## TiAl₃ in contact with CdSe(0001)
r²SCAN with HSE06 band edges results
remark: this method failed its lab check
Schottky barrier to the conduction band: -0.68 eV
Schottky barrier to the valence band: 2.10 eV

## LuSi on O-terminated diamond(001)
r²SCAN with HSE06 band edges results
remark: this method failed its lab check
Schottky barrier to the conduction band: 3.63 eV
Schottky barrier to the valence band: 1.67 eV

## VRh₃(100)/Sb₂S₃(100) contact
r²SCAN+rVV10 with HSE06 band edges results
remark: this method failed a lab check: a barrier's change between two metals on one substrate
Schottky barrier to the conduction band: 1.43 eV
Schottky barrier to the valence band: 0.353 eV

## Im-3m Nb(110) on Fm-3m Na2Se(111), fit 2
r²SCAN+rVV10 with HSE06 band edges results
remark: this method failed a lab check: a barrier's change between two metals on one substrate
Schottky barrier to the conduction band: 0.627 eV
Schottky barrier to the valence band: 2.32 eV

## Ni₂Si in contact with CdZnTe₂(110)
r²SCAN with HSE06 band edges results
remark: this method failed a lab check: a barrier's change between two contacts on one III–V crystal; this method failed a lab check: a barrier's change between two nitrides or other such compounds on Si or Ge
Schottky barrier to the conduction band: 0.55 eV
Schottky barrier to the valence band: 0.93 eV

## RuO2 on Si(111)
r²SCAN with HSE06 band edges results
remark: this method failed a lab check: a barrier's change between two nitrides or other such compounds on Si or Ge
Schottky barrier to the conduction band: 0.321 eV
Schottky barrier to the valence band: 0.798 eV

## ML MoSi₂N₄ supported on Pd(111)
r²SCAN+rVV10 with HSE06 band edges results
remark: this method failed a lab check: a barrier's change between two contacts, against spectra
Schottky barrier to the conduction band: 0.711 eV
Schottky barrier to the valence band: 1.67 eV

## Im-3m Li(111) on R-3c Ga2O3(0001)
r²SCAN+rVV10 with HSE06 band edges results
remark: this method failed a lab check: a barrier's change between two metals on one substrate
Schottky barrier to the conduction band: 0.321 eV
Schottky barrier to the valence band: 4.31 eV

## HfIr₃ in contact with CdS(0001)
r²SCAN with HSE06 band edges results
remark: this method failed its lab check
Schottky barrier to the conduction band: -0.57 eV
Schottky barrier to the valence band: 2.73 eV

## Sr₂Nb₅O₉(001)/KAs(001) contact
r²SCAN+rVV10 with HSE06 band edges results
remark: this method failed a lab check: a barrier's change between two metals on one substrate
Schottky barrier to the conduction band: 0.821 eV
Schottky barrier to the valence band: 0.525 eV

## Pm-3m VTc(110) on Pnma Sb2S3(101)
r²SCAN+rVV10 with HSE06 band edges results
remark: this method failed a lab check: a barrier's change between two metals on one substrate
Schottky barrier to the conduction band: 1.01 eV
Schottky barrier to the valence band: 0.78 eV

## ZnTiO₃(0001) (ilmenite type)/Cr(110) interface
r²SCAN+rVV10 with HSE06 band edges results
Schottky barrier to the conduction band: 1.02 eV